First-principles data

Bi4 S3 Sb2 [P3̄m1] / PET-MAD-S 1.6+D3(BJ) (machine-learned potential) / unit-cell volume (Z = 1): 252.3 Å³ / volume per atom: 28.04 Å³
Mo2 Ni1 Rh1 [Pmmm] / HSE06 / unit-cell volume (Z = 1): 54.17 Å³
CsSrCl3 [P4/mbm] / PET-OMat-S+D3(BJ) (machine-learned potential) / unit-cell volume: 352.0 Å³ / number of formula units Z: 2
Cr7 O12 Sr1 [Im3̄] / PBEsol / unit-cell volume: 392.8 Å³ / number of formula units Z: 2 / volume per atom: 9.819 Å³
Ge2 Si2 Ti1 W1 [C2] / r2SCAN / unit-cell volume (12 atoms): 175.6 Å³
Hg1 O5 Sr4 [C2] / r2SCAN / unit-cell volume (Z = 4): 693.2 Å³ / volume per atom: 17.33 Å³
Bi1 Mn1 Rb1 [P4/nmm] / LAK / unit-cell volume (6 atoms): 214.2 Å³
Cd2 O1 S1 [P4/mmm] / PBEsol / unit-cell volume (4 atoms): 65.64 Å³
Cu1 Se2 Y1 [P3m1] / r2SCAN / unit-cell volume (Z = 1): 108.7 Å³
Co1 Ni5 Pt4 [P4/mmm] / r2SCAN / unit-cell volume: 126.5 Å³ / number of atoms in the cell: 10 / volume per atom: 12.65 Å³
B1 Co1 Nb1 [P6̄2m] / LDA (remark: doubtful) / unit-cell volume: 94.44 Å³ / number of atoms in the cell: 9
CsSb(CO3)F2 [P-1] / r2SCAN / unit-cell volume (16 atoms): 305.0 Å³
N5 Sc4 Ta1 [Immm] / r2SCAN / unit-cell volume (Z = 2): 222.9 Å³
B3 In1 O6 [Pca2₁] / r2SCAN / unit-cell volume: 333.6 Å³ / number of formula units Z: 4 / volume per atom: 8.340 Å³
P2 Sr2 Zn1 [Cmc2₁] / r2SCAN+rVV10 / unit-cell volume: 499.4 Å³ / number of atoms in the cell: 20
Cs1 Lu2 O4 Rb1 [P6̄m2] / r2SCAN / unit-cell volume: 135.4 Å³ / number of formula units Z: 1
rock-salt vanadium monoxide [Fm3̄m] / r2SCAN0 / unit-cell volume (Z = 4): 79.44 Å³ / volume per atom: 9.930 Å³
Au2 Y1 [I4/mmm] / HSE06+D3 / unit-cell volume (6 atoms): 118.4 Å³
Os2 Th1 [Fd3̄m] / r2SCAN / unit-cell volume: 455.5 Å³ / number of formula units Z: 8
B2 Ca1 Rh2 Ru1 [Cmmm] / r2SCAN / unit-cell volume (Z = 4): 312.5 Å³
B3 C1 Cr3 V1 [Amm2] / PBEsol / unit-cell volume: 130.8 Å³ / number of atoms in the cell: 16 / volume per atom: 8.175 Å³
Cu1 Ru1 Ta1 Ti1 [P4mm] / PET-OMat-S (machine-learned potential) / unit-cell volume: 60.10 Å³ / number of atoms in the cell: 4 / volume per atom: 15.02 Å³
mercuric hexafluorosilicate [R3̄] / HSE03 / unit-cell volume (hexagonal axes): 325.0 Å³ / number of formula units Z: 3
Ir1 Sn1 Zr1 [P6̄2m] / PBE / unit-cell volume (9 atoms): 175.9 Å³ / volume per atom: 19.54 Å³
Ca1 S5 Sn4 [Immm] / r2SCAN+rVV10 / unit-cell volume (Z = 2): 482.0 Å³
body-centered cubic ruthenium metal / BLYP / unit-cell volume (2 atoms): 29.90 Å³
Ba1 Na1 O6 Sc1 W1 [F4̄3m] / MACE-MPA-0 (machine-learned potential) / unit-cell volume (40 atoms): 544.9 Å³
Al5 Ru6 W1 [Cmmm] / r2SCAN+SOC / unit-cell volume (Z = 2): 324.9 Å³ / volume per atom: 13.54 Å³
Ba1 Rh2 Sb1 [R3̄m] / PBEsol / unit-cell volume (hexagonal axes, 12 atoms): 287.0 Å³ / volume per atom: 23.91 Å³
Sn1 Zn2 Zr2 [Cmmm] / PET-OMat-S (machine-learned potential) / unit-cell volume: 192.2 Å³ / number of formula units Z: 2 / volume per atom: 19.22 Å³
As1 Br1 Sr2 [R3̄m] / BEEF-vdW / unit-cell volume (hexagonal axes): 415.0 Å³ / number of atoms in the cell: 12
Co1 Cr2 Rh4 V1 [I4/mmm] / SevenNet-0 (machine-learned potential) / unit-cell volume (Z = 2): 212.2 Å³